Simulation summary

A (001) slab of SnMnCs2Te4 (#70) (film thickness 19.0 Å) was studied in r²SCAN, where its surface IP equals 4.38 eV. CoIrLaO6 (#149) (pressurized to 2 GPa) was studied in r²SCAN, where its calculated energy band gap equals 0.00 eV. Ga8Co4Sc (#139) was studied in r²SCAN, where its elastic modulus c11 equals 236 GPa, its elastic modulus c12 equals 83.4 GPa, its elastic modulus c13 equals 69.6 GPa, its elastic modulus c33 equals 217 GPa, its elastic modulus c44 equals 67.6 GPa and its elastic modulus c66 equals 66.1 GPa. Interstitial Co in monoclinic zirconia was studied in HSE, where its transition level ε(0/-) measured from the VBM equals 4.94 eV and its transition level ε(0/-) measured down from the CBM equals 0.31 eV. Within r²SCAN, Sn2Ga2Sc5 (#64) is found to have a ⟨V_Bader⟩(Sc) of 12.8 Å³, a ⟨V_Bader⟩(Ga) of 29.7 Å³ and a ⟨V_Bader⟩(Sn) of 38.0 Å³. Neutral antisite Ca on the Ag sublattice in Zn7Ag2Ca3 (#12) (simulation box of 36 atoms) was studied in HSE, where its density of states within about 0.4 eV of the Fermi energy equals 0.377 states/eV per atom. BaMnH2Cl8 (C2/m) was studied in r2SCAN+U+rVV10, where its cell volume per atom equals 23.3 Å³ per atom. C6H5Ag2ClO5S (#14) was studied in r2SCAN+rVV10, where its distance to the convex hull equals 281 meV atom⁻¹, its atomisation energy per atom equals 4.60 eV per atom and its volumetric mass density equals 3.17 g cm⁻³. Na2PmBiS4 (P2/m) was studied in r²SCAN, where its conduction-band effective mass equals 0.42 m_e. Sc4CBiSb (#63) was studied in r²SCAN, where its density of states at the Fermi level equals 0.72 per eV per atom. Within r²SCAN, YAgF4 (Pnma) is found to have a distance to the convex hull of 0.0 meV atom⁻¹, an atomisation energy per atom of 5.14 eV per atom and a volumetric mass density of 5.80 g cm⁻³. Y4Bi3As (Cmmm) was studied in r2SCAN+rVV10, where its density of states at the Fermi level with spin-orbit coupling equals 0.14 per eV per atom. Tb3Co2Ge4 (C2/m) was studied in r²SCAN, where its electron occupation of the 4p subshell per germanium atom equals 2.9 and its Ge 4p-band center vs. E_F (occupied states) equals -3.00 eV. GaSb (gallium antimonide) was studied in HSE, where its Debye temp. equals 275 K. As measured, it has a Debye temperature of 265.5 K (sphalerite, from elastic constants, from elastic moduli, at 0 K). Within r2SCAN+rVV10 with HSE06 band edges, the La3TaO7(100)/WO3(001) heterojunction is found to have an E_v(La3TaO7) - E_v(WO3) of 1.26 eV and an E_c(La3TaO7) - E_c(WO3) of 4.52 eV. Within r2SCAN+U, a (100) slab of Co4SrO8 (#12) (terminated by 2 O over 2 Co, from the bulk band edges) is found to have a surface IP of 7.05 eV. Electrons in Sr2ScSbO6 (P21/c) was studied in r2SCAN with spin–orbit coupling, where its Seebeck coefficient S at T = 600 K and doping concentration 1e+18 cm⁻³ equals -610 μV/K, its Seebeck coefficient S at T = 600 K and doping concentration 1e+19 cm⁻³ equals -413 μV/K, its Seebeck coefficient S at T = 600 K and doping concentration 1e+20 cm⁻³ equals -227 μV/K and its Seebeck coefficient S at T = 600 K and doping concentration 1e+21 cm⁻³ equals -82 μV/K. Within r²SCAN, ordered In1.5Ga0.5O3 (#206) is found to have a shortest Ga–O distance of 2.03 Å and a shortest In–O distance of 2.13 Å. Within r2SCAN with HSE06 band edges, an Y5Sn3/α-Ga2O3(0001) Schottky contact (remark: this method failed its lab check) is found to have a barrier height Φ_Bn of -0.35 eV and a barrier height Φ_Bp of 4.98 eV. Within r²SCAN, Fe4Co (R-3m) is found to have an absorption cross section per unit volume of a small sphere in water from 400 to 700 nm of 15 μm²/μm³ and an absorption cross section per unit volume of a small sphere in water from 700 to 1350 nm of 5.4 μm²/μm³. Cs2SeI2Br4 (#139) was studied in r2SCAN+rVV10, where its m_e* (DOS) equals 3.6 m_e, its effective DOS N_c (T = 300 K) equals 1.7e+20 cm⁻³, its spacing of the two lowest CBs equals 1.26 eV, its hole effective mass m_p* equals 0.11 m_e, its density of states effective mass of holes equals 2.3 m_e and its effective density of states at the valence band edge at 300 K equals 8.6e+19 cm⁻³. Ti8Ru3Cu5 (P4mm) was studied in mBEEF (remark: doubtful: it includes the strain energy of another functional's geometry), where its heat of formation equals -0.19 eV per atom. Within r²SCAN, Ag3BO3 (silver orthoborate) (#167) is found to have a position of the strongest Raman peak of 106 cm⁻¹, a strongest Raman peak area as % of total spectral area of 22, a Raman scattering efficiency S of the strongest mode of 84 ×10⁻⁹ per cm per sr, a differential Raman cross section per unit volume summed over all lines of 390 ×10⁻⁹ per cm per sr and a Tr(ε_∞)/3 of 5.00. NdLiGe2 (#62) was studied in r²SCAN, where its ρλ along the worst axis equals 50.4 ×10⁻¹⁶ Ω m². Within PBEsol+DMFT at 600 K with a fixed double counting, ZrVFe4 (F-43m) (double counting: fixed, bands: pbesol, kelvin: 600) is found to have a magnetic-ion share of the DMFT DOS at the gap edge where that share is smaller (0 if gapless or if a wide band sets the gap) of 0.00 %. CuAlTe2(110) with a ScSi(010) overlayer was studied in r2SCAN+rVV10 with HSE06 band edges (remark: this method failed a lab check: a barrier's change between two metals on one substrate), where its barrier height Φ_Bn equals 1.38 eV and its barrier height Φ_Bp equals 0.73 eV. SrScMg2In4 (R-3m) was studied in r²SCAN, where its PDOS(E_F) of strontium 4d orbitals per eV per atom of Sr equals 0.43, its PDOS(E_F) of scandium 3d orbitals per eV per atom of Sc equals 0.98, its PDOS(E_F) of indium 5s orbitals per eV per atom of In equals 0.045 and its PDOS(E_F) of indium 5p orbitals per eV per atom of In equals 0.38. HgEr4S2 (#63) was studied in r²SCAN, where its K_0 equals 85 GPa. Within r2SCAN+D3(BJ), Zr3S2Se2Te2 (#156) (cell parameters taken from Mo3S2Se2Te2) is found to have an average nearest-neighbor distance of 2.677 Å and an average distance from the Zr site to its 6 nearest neighbors of 2.679 Å. SnInAu2 (#59) (initially P21/m) was studied in MACE-MPA-0 (machine-learned potential), where its heat of formation equals -0.21 eV per atom. A missing S atom in HgAg2SiS4 (#31) (2a (0, 0.39, 0.87)) was studied in r2SCAN with HSE06 band edges (remark: further charges may be stable), where its transition level ε(2+/0) measured from the VBM equals 0.53 eV and its transition level ε(2+/0) measured down from the CBM equals 1.13 eV. Within r²SCAN, Pt4PdY (#216) is found to have a G of 80.3 GPa, a modulus of elasticity of 212 GPa, a Poisson's ratio (μ) of 0.32, a volumetric mass density of 15.5 g cm⁻³, a bulk modulus −V(∂P/∂V) of 195 GPa and a Ranganathan–Ostoja-Starzewski anisotropy index of 0.14.